Computed values

Compound; Space group; Theory; Result
Ba₂SO; Cc, monoclinic; r2SCAN; volume of the conventional unit cell (32 atoms) 917.2 Å³
Ga₂I₃Br; C2, monoclinic; PET-OMat-S+D3(BJ) (machine-learned potential); "volume of the conventional unit cell 471.1 Å³; number of formula units Z 2; volume per atom 39.26 Å³"
ZrSnS4; Cmmm; PET-OMat-S (machine-learned potential); "volume of the conventional unit cell 284.2 Å³; number of atoms in the cell 12; volume per atom 23.68 Å³"
Ta4N3; I4/mmm; LDA; "volume of the conventional unit cell 159.2 Å³; number of formula units Z 2"
Cu2ZnSnS2Se2; Fmm2; PBEsol; volume of the conventional unit cell (32 atoms) 670.7 Å³
LiHgAs; F-43m; PET-OMat-S (machine-learned potential); "volume of the conventional unit cell 261.4 Å³; number of formula units Z 4"
ordered AlAs₀.₅Sb₀.₅; P3m1, trigonal; PBE; "volume of the conventional unit cell 107.6 Å³; number of atoms in the cell 4; volume per atom 26.91 Å³"
B11 TiAg; P4/nmm; r2SCAN; "volume of the conventional unit cell 67.53 Å³; number of atoms in the cell 4"
GdNdCs₂S₄; P3̄m1, trigonal; r2SCAN+rVV10; "volume of the conventional unit cell (8 atoms) 240.0 Å³; volume per atom 30.00 Å³"
GeS; P3m1, trigonal; rev-vdW-DF2; volume of the conventional unit cell (Z = 1) 46.65 Å³
SnHo₂Te; I4₁/amd, tetragonal; HSE06; "volume of the conventional unit cell 467.4 Å³; number of atoms in the cell 16"
A15 Nb₃Ge; -; PBEsol; volume of the conventional unit cell (8 atoms) 132.8 Å³
Sr2ZrRuO6; P4/mmm; PET-OMat-S (machine-learned potential); "volume of the conventional unit cell 135.6 Å³; number of atoms in the cell 10"
MgSc2In; C2/m; PET-OMat-S (machine-learned potential); "volume of the conventional unit cell 180.5 Å³; number of formula units Z 2"
Ga2Si2O7; P21/c; HSE06; "volume of the conventional unit cell (Z = 2) 242.7 Å³; volume per atom 11.03 Å³"
CdKGe; P2₁/c, monoclinic; r2SCAN; "volume of the conventional unit cell 334.2 Å³; number of atoms in the cell 12"